DFT results

We ran r²SCAN on hexagonal YZnGe in P63/mmc, No. 194 and found that its distance between the nearest zinc and germanium atoms is 2.47 Å, its distance between the nearest yttrium and zinc atoms is 2.93 Å and its distance between the nearest yttrium and germanium atoms is 3.03 Å.
We ran r2SCAN+rVV10 on the PtSeTe/W0.25Mo0.75Te2 vdW heterojunction and found that its interlayer binding energy is 15.7 meV/Å², its van der Waals gap is 3.86 Å and its interface dipole barrier is 0.0688 eV.
We ran r²SCAN on B-type aluminum metaphosphate in P21/c, No. 14 and found that its square root of the a-axis mean-square displacement of O at 298 K is 0.100 Å, its rms displacement of O along the b axis at 298 K is 0.098 Å and its square root of the c-axis mean-square displacement (MSD) of O at 298 K is 0.097 Å.
When Al on Zn's site next to Li on Zn's site in InGaZnO4 in P2/m (an ordered alloy) is calculated with HSE, the μ_spin(q = +1) is 1 μ_B and the μ_spin(q = 0) is 0 μ_B.
We ran HSE06 with spin–orbit coupling on the MgTe/Mg0.6875Hg0.3125Te interface, coherently strained to (110)-oriented CdTe and found that its barrier height for electrons going from the first layer to the second layer is -0.906 eV, its barrier height for holes going from the first layer to the second layer is -0.428 eV, its computed energy gap of the first layer is 2.891 eV and its computed energy gap of the second layer is 1.557 eV.
When SrIrPdGaSn in P4/nmm is calculated with r²SCAN, the real part of the dielectric function at 633 nm is -8.7 and the absorptive part ε_2 of the complex permittivity for 633 nm light is 16.
When K2Pb2O3 in I213 is calculated with r²SCAN (remark: signs depend on the cell's orientation), the electronic part of the linear electro-optic coefficient r41 is 0.17 pm/V.
When Y4GaGeTe2 in P2/m is calculated with r2SCAN+rVV10, the compression modulus is 64 GPa.
We ran r2SCAN+rVV10 on monoclinic V3Te4 in C2/m, No. 12 and found that its formation energy from the elements is -0.60 eV/atom.
We ran GGA-PBEsol on Tl3GaAlSb5 in Imm2 (+1.6% biaxial strain in the (010) plane) and found that its mean atomic volume is 34.0 Å³/atom.
We ran r²SCAN on hexagonal Hf6TiSb2 in P-62m, No. 189 and found that its mean atomic volume is 21.6 Å³/atom.
We ran r2SCAN+rVV10 on orthorhombic RbCuUSe3 in Cmcm, No. 63 and found that its effective density of states for holes at T = 300 K is 1.7e+20 cm^-3, its energy offset ΔE to the next same-spin valence band is 0.01 eV and its separation of the valence-band edges of the two spin channels is 0.58 eV.
When the rhombohedral Co4GaGe3(2-1-13) surface in R3, No. 146 is calculated with r²SCAN, the γ_surf is 1.45 J m⁻².
We ran r2SCAN+U shifted to the HSE06 gap on triclinic FeSb4O12 in P1, No. 1 and found that its refractive index at 32° from [001] at a wavelength of 589 nm is 2.15, its b-axis refractive index at 589 nm is 2.25 and its refractive index at 589 nm in a direction 32° from the a axis is 2.37.
When triclinic Ti2Nb4N3Cl5F in P-1, No. 2 is calculated with r2SCAN+D4, the compression modulus is 46 GPa.
We ran HSE on rhombohedral CrVF6 in R-3, No. 148 and found that its high-frequency dielectric constant ε_∞ is 2.57, its index of refraction (n) is 1.60, its birefringence is 0.023, its optical reflectivity at photon energies below E_g is 0.054 and its α_e is 7.88 Å³ per formula unit.
We ran HSE on the tetragonal Ba2AgTeO6(001) surface in I4/m, No. 87 (terminated by half a layer of Ba, with O beneath, from the bulk band edges) and found that its surface ionisation energy is 4.31 eV.
When Sb on Ge's site in clinopyroxene MgGeO3 in C2/c is calculated with r2SCAN with HSE06 band edges, the ZPL energy for hole capture by the 0 charge state is 3.08 eV, the relaxation energy for hole capture in charge state 0 is 1.23 eV, the mean energy of the phonons coupled to hole capture by a centre of charge 0 is 67 meV, the lower-bound Huang-Rhys factor for capture of a hole by the defect with charge 0 is 18.2 and the E_em (radiative h⁺ capture, initial charge 0) is 1.86 eV.
We ran HSE06, as a correction to r2SCAN+rVV10 on the trigonal RbLa2PS2(0001) surface in P-3m1, No. 164 (remark: about 2.6 eV more on a face of like energy) and found that its surface ionization energy I from DFT-HSE06 is 1.83 eV and its E_vac − E_C (HSE06) is 0.08 eV.
When tetragonal MgCdTe2 in P-4m2, No. 115 is calculated with r2SCAN+rVV10, the one-dimensional rms displacement of Mg atoms at 0 K is 0.064 Å, the one-dimensional rms displacement of Cd atoms at 0 K is 0.049 Å and the one-dimensional rms displacement of Te atoms at 0 K is 0.044 Å.
We ran r2SCAN with spin–orbit coupling on half-Heusler MgCuSb in F-43m, No. 216 (remark: The undoped crystal's own electrons and holes change the coefficient by 10 μV/K or more up to 10²¹ per cm³ at 300 K, up to 10²¹ at 600 K and up to 10²¹ at 900 K, and the second set's often at heavier doping and lower temperature too. Those values hang on the overlap, and on giving electrons and holes the same relaxation time. r2SCAN can close a real gap. HSE06 gives these bands no gap) and found that its undoped Seebeck coefficient at 300 K is 0 μV/K, its undoped Seebeck coefficient at 600 K is 0 μV/K and its undoped Seebeck coefficient at 900 K is 0 μV/K.
We ran r²SCAN on triclinic La3Y5O12 in P1, No. 1 and found that its index of refraction (polarization at polar angle 88° from z, azimuth 60° from x) is 1.965, its index of refraction (polarization at polar angle 67° from z, azimuth −31° from x) is 1.968 and its index of refraction (polarization at polar angle 23° from z, azimuth 154° from x) is 1.969.
We ran r²SCAN on monoclinic In5GaAs2Sb4 in Pm, No. 6 and found that its d_min(Sb–first shell) is 2.956 Å and its longest center-to-vertex distance in the Sb coordination polyhedron is 3.130 Å.
We ran r²SCAN on the orthorhombic Mg2Zn3SSe4(010) surface in Imm2, No. 44 (8.1 Å film) and found that its surface ionisation energy is 6.15 eV.
When P41212 Ti5Si4(100) on P63mc InN(10-10) is calculated with r2SCAN+rVV10 (remark: this method failed a lab check: work of separation), the interfacial work of separation is 3.13 J m⁻².
We ran GGA-PBEsol on a substitutional Bi impurity at the Hf site in monoclinic CsRbAg2HfSe4 in P2, No. 3 (1 in 4) (remark: doubtful: the moment doesn't fit the electron count, so bands are partly filled on this k-mesh) and found that its cell spin magnetic moment is 0.732 μ_B and its largest local spin magnetic moment μ_spin is 0.107 μ_B.
We ran r²SCAN on monoclinic sodium antimony disulfide and found that its size of the Sb NMR quadrupolar coupling C_Q is 321 MHz, its highest Sb NQR frequency is 87.7 MHz, its main component V_zz of the EFG tensor at S is 11.3 ×10²¹ V/m², its quadrupole asymmetry parameter for sulfur is 0.87, its size of the S NMR quadrupolar coupling C_Q is 18.9 MHz and its highest S NQR frequency is 10.6 MHz.
When trigonal Ba2YSe3 in P-3m1, No. 164 is calculated with r2SCAN+rVV10, the elastic constant C11 is 88.2 GPa, the elastic constant C12 is 26.6 GPa, the elastic constant C13 is 41.0 GPa, the elastic constant C33 is 89.7 GPa, the elastic constant C44 is 45.8 GPa and the elastic constant C14 is 18.2 GPa.
We ran rev-vdW-DF2 on η-Ti3N2 in R-3m, No. 166 and found that its net spin moment is 0.00 μ_B/atom.
We ran PET-OMAD-S+D3(BJ) (machine-learned potential) on rhombohedral In3GaAl3Sb7 in R3m, No. 160 (remark: without LO-TO splitting) and found that its highest Γ-point phonon frequency is 326 cm-1.
When trigonal Cs3AgCa2Cl9 in P-3m1, No. 164 is calculated with r2SCAN+rVV10, the density of states at the Fermi level is 0.53 per eV per atom.
We ran r²SCAN on hexagonal Sr4OCl6 (strontium oxychloride) in P63mc, No. 186 and found that its density ρ is 3.41 g/cm^3, its energy relative to the most stable decomposition products is -50 meV per atom and its cohesive energy is 4.55 eV/atom. In the lab, it shows a density of 3.44 g/cm³ (hexagonal, directly measured density).